| Crystal | Space group | Method | Remark | Net magnetic moment per formula unit [μB] |
|---|---|---|---|---|
| NbRuCoGa | F-43m, cubic | DFT (LDA) | other calculations of this phase find no net moment | 0.70 |
| MnGa4O8 | C2/m, monoclinic | r2SCAN+U | - | 3.00 |